First-principles data

According to r²SCAN, Ta2V4C3P3 (space group C2/c) has an absorption of a small sphere in water (400 to 700 nm) of 12 μm²/μm³ and an absorption of a small sphere in water (700 to 1350 nm) of 5.1 μm²/μm³. According to r²SCAN+rVV10, Fm-3m PrH2(110) on Pnnm RuAs2(010) has a shortest distance across of 1.73 Å and an interface dipole of -3.07 eV. At the the study of adsorption in HSE06+D4 (starting from r²SCAN's structures) level, a WTiB(010) slab (space group No. 63) (remark: on one of two sides that nearly tie) shows an adsorption energy of CO by HSE06+D4 of -4.14 eV. At the r²SCAN+rVV10 level, C$_{15}$H$_{14}$BrN$_{3}$O$_{4}$ (space group No. 4) shows an energy of formation of -0.16 eV per atom. According to r²SCAN+rVV10, a-Hf$_{0.63}$Al$_{0.37}$O$_{0.78}$N$_{0.69}$ (remark: a learned potential made the glass) has a density of 7.982 g/cm³, a Young's modulus of 163.574 GPa, a mean coordination of the cations of 5.261, a mean bond length of 2.049 Å and a formation energy of -2.566 eV/atom. At the r²SCAN level, MgAl$_{2}$(PO$_{4}$)$_{2}$(OH)$_{2}$·8H$_{2}$O (space group No. 2) shows an elastic constant (C45) of -1.7 GPa, an elastic constant (C46) of 1.9 GPa and an elastic constant (C56) of -1.0 GPa. At the r²SCAN level, Er$_{5}$Si$_{3}$C (space group No. 193) shows a reflectance (450 nm) of 43 %, a reflectance (550 nm) of 45 %, a reflectance (633 nm) of 42 % and a reflectance (650 nm) of 41 %. At the HISS level, GaFeCsF$_{6}$ (space group No. 149) shows a largest spin moment on one atom of 3.657 μB. According to r²SCAN+U, SnFe$_{2}$Sr$_{3}$O$_{9}$ (space group No. 164) has a mean Bader basin volume (Sr) of 15.6 Å³, a mean Bader basin volume (Fe) of 6.7 Å³, a mean Bader basin volume (Sn) of 9.1 Å³ and a mean Bader basin volume (O) of 12.4 Å³. According to r²SCAN, Au7InSn2Sb2 (space group Fmmm) has a density of states within about 0.4 eV of the Fermi level of 0.415 states/eV per atom. At the r²SCAN level, Al$_{5}$Pd$_{6}$Hf (space group No. 71) shows a width of hyperbolic range of 0.00 eV and a mean interband ε2 from 800 to 2500 nm of 35. According to r²SCAN, SnSr$_{3}$Ge$_{3}$ (space group No. 63) has a resistivity times mean free path along worst axis of 66.7 ×10⁻¹⁶ Ω m².